crystal, symmetry, theory, remark, net moment [μB/formula unit]
GdCuO2, P63/mmc, DFT (r2SCAN), other calculations of this phase find no net moment, 7.0
Ta2W3Re2Ni2, #139, DFT (r2SCAN), -, 0.00
Cu2MnZrSe4, #42, HISS, -, 0.00
Ag3VO4, #15, HSEsol, -, 0.00
Rb2NpPu2S6, #12, r2SCAN+rVV10, -, 0.00
Hg2TeO3, #28, r2SCAN+rVV10, -, 0.00
La2FeCoO6, #2, PBE+U, another spin order may be lower, 6.99
Zr2Be17, R-3m, DFT (r2SCAN), -, 0.00
In3AlP4, I-42m, hybrid DFT (HSE06), -, 0.00
Sr7Hf(BO3)6, R-3, hybrid DFT (HSE06), -, 0.00
Fe2SiGe, P21, hybrid DFT (HSE06), other calculations of this phase find no net moment, 3.90
BaDyO6I, #149, DFT-PBEsol, another spin order may be lower, 5.00
SrMg2P2, P-3m1, hybrid DFT (HSE06), -, 0.00
Co5NiCu, I4mm, DFT-PBEsol, another spin order may be lower, 8.61
CoPt6In, #123, DFT-PBEsol, not the ground state, 3.24
La15Cu16SnO48, #1, r2SCAN+U, -, 1.00
Y3Cr5GeO14, #143, PBE+U, another spin order may be lower, 15.00
Sn4SeBr6, #8, r2SCAN+rVV10, -, 0.00
VPO3, #160, AM05, not the ground state, 0.00
Cs2NpCl4F2, C2/m, r2SCAN+rVV10, -, 3.00
YbPtIn, #62, DFT (r2SCAN), -, 0.00
NaMgAlH6, #163, DFT (r2SCAN), -, 0.00
Pt6GaAl, #225, DFT (r2SCAN), -, 0.00
InBr3, C2/m, DFT-PBE, -, 0.00